r²SCAN gives Sc2Co2Zn in C2/c, no. 15 an enthalpy of formation of -0.23 eV/atom.
r2SCAN+rVV10 with HSE06 band edges predicts that Sr vacancy in Sr3GeO in Pnma (site 4c at 0.01 0.25 0.06) (remark: From another starting structure this defect rearranged the whole cell, so a lower form exists, its energies are upper limits, and its levels may be wrong) has a trap level Et − Ev (0/-1) of 0.01 eV, a trap depth Ec − Et (0/-1) of 0.73 eV, a trap level Et − Ev (-1/-2) of 0.02 eV and a trap depth Ec − Et (-1/-2) of 0.71 eV.
HSE gives MnH12TeO9 in R3, no. 146 (under 3 GPa) a calculated Eg of 4.97 eV.
r2SCAN+rVV10 predicts that Na2CuPuCl8 in P-1, no. 2 has an on-site magnetic moment m_Cu of -0.58 μB and an on-site magnetic moment m_Pu of 3.86 μB.
a dielectric-dependent hybrid + SOC gives the β-(AlxGa1−x)2O3 (x = 0.375)/β-Ga2O3 interface, strained to β-Al0.5In0.25Ga1.25O3 (001) (remark: this method failed a lab check: barrier for holes) a VBO (first layer − the second layer) of -0.021 eV.
r²SCAN gives Cu4BiP10 in R3m, no. 160 an imaginary part of the interband dielectric function at 0.5 eV of 11, an imaginary part of the interband dielectric function at 0.75 eV of 10, an imaginary part of the interband dielectric function at 1 eV of 8.7, an imaginary part of the interband dielectric function at 1.25 eV of 10, an imaginary part of the interband dielectric function at 1.5 eV of 9.7 and an imaginary part of the interband dielectric function at 2 eV of 11.
Boltzmann equation in r2SCAN gives Zn3ScGaO6 in R3m, no. 160 a fractional contribution of intermode tunnelling to κph at T = 300 K from the phonon Boltzmann equation in r2SCAN of 1.00 %, a lattice thermal conductivity anisotropy ratio κ_max/κ_min at 300 K (BTE, r2SCAN) of 2.20, a worst-direction phonon thermal conductivity kph at 300 K (Boltzmann transport, r2SCAN) of 10.82 W/m·K, a mean relative phonon linewidth at 300 K (r2SCAN) of 1.4 % and a mean κ_lat at T = 300 K obtained by solving the phonon Boltzmann equation with r2SCAN force constants of 19.48 W/m·K.
r²SCAN gives Sc2SbS in C2/m an atomic volume of 21.3 Å³ per atom.
r²SCAN predicts that ZnMnAl4Se8 in C2, no. 5 has a distance between the nearest aluminum and selenium atoms of 2.39 Å, a distance between the nearest zinc and selenium atoms of 2.48 Å and a distance between the nearest manganese and selenium atoms of 2.53 Å.
r²SCAN predicts that Sr3Mg2P4 in C2/m, no. 12 ((100)-plane biaxial strain: -1%) (remark: doubtful: the gap is so narrow that the bands may be crossed or inverted) has a calculated Eg of 0.04 eV.
r²SCAN predicts that Li2CaTa2O7 in Cmcm (remark: has imaginary modes) has a clamped-ion dielectric permittivity ε(∞) of 4.19, an optical index n of 2.05, a birefringence Δn of 0.074, a sub-gap reflectivity R of 0.118, an electronic polarizability of 16.9 Å³ per formula unit and a highest polar LO phonon frequency of 932 cm-1.
r2SCAN+rVV10 gives Cu2In2Te3S in C2, no. 5 (temp. 300 K) a κ_lat of 5.6 W/m·K, a phonon thermal conductivity of the isotopically pure crystal of 5.7 W/m·K, a polycrystalline lattice thermal conductivity (100 nm grain size) of 2.8 W/m·K, a lattice thermal diffusivity of 3.9 mm²/s, a constant-volume volumetric heat capacity ρc_v of 1.45 MJ/(m³ K) and a heat-capacity-weighted relative anharmonic linewidth (% of phonon frequency) of 1.7.
r²SCAN predicts that CaZn4Ge3 in P4/mmm (remark: metallic, and in good metals electrons carry most of the heat) has a bulk-to-shear modulus ratio of 2.54, a vl of 4.29 km/s, a transverse sound velocity of 2.18 km/s, an average sound velocity of 2.44 km/s, a Debye characteristic temperature of 275 K and a minimum lattice thermal conductivity κ_min of 0.69 W/m·K.
B1WC predicts that InGeP in P3m1, no. 156 ((0001) biaxial strain, ε∥ = +1.5%, ε⊥ = 0) has a calculated Eg^dir of 0.606 eV.
r2SCAN+rVV10 shifted to the HSE06 gap gives GaNb4Te8 in R3m, no. 160 a calculated absorption onset energy minus bandgap of 0.21 eV, a direct optical absorption onset E_onset at 10 μm⁻¹ of 1.01 eV, a direct-transition absorption coefficient α(589 nm) of 21 per μm and a photovoltaic efficiency limit of a 0.5 μm film from direct optical transitions of 20.0 %.
r²SCAN predicts that a single niobium impurity atom in FeCo4 in I4/m, no. 87 has a Nb solution enthalpy of 0.71 eV, a Nb dissolution enthalpy under solute-saturated conditions of 0.96 eV and a volume change per Nb solute atom of 7.4 Å^3.